Zr3Mg5 (I4/mmm) was studied in MACE-MPA-0 (machine-learned potential), where its unit cell volume (16 atoms) equals 358.4 Å³ and its volume per atom equals 22.40 Å³. GaAlO3 (R32) was studied in DFT-LDA, where its unit cell volume (hexagonal axes) equals 271.7 Å³ and its number of formula units Z equals 6. Within r2SCAN meta-GGA, Mn3CrFe3Co4Si5 (R3m) (remark: doubtful) is found to have a unit cell volume (hexagonal axes) of 522.8 Å³ and a number of formula units Z of 3. SnLa2MgO6 (R-3) was studied in HSE06 hybrid DFT, where its unit cell volume (hexagonal axes, 30 atoms) equals 385.2 Å³. Within PET-OMat-S (machine-learned potential), Ni7IrSi8 (Cm) is found to have a unit cell volume of 398.7 Å³, a number of atoms in the cell of 32 and a volume per atom of 12.46 Å³. Within r2SCAN meta-GGA, CdTl2Se2O6 (R-3m) is found to have a unit cell volume (hexagonal axes, 33 atoms) of 563.1 Å³. Within DFT (PBE), CaV2O6 (C2/m) is found to have a unit cell volume of 282.2 Å³, a number of formula units Z of 2 and a volume per atom of 15.68 Å³. Within r2SCAN meta-GGA, V3Ta3N10 (Amm2) is found to have a unit cell volume of 377.0 Å³ and a number of atoms in the cell of 32.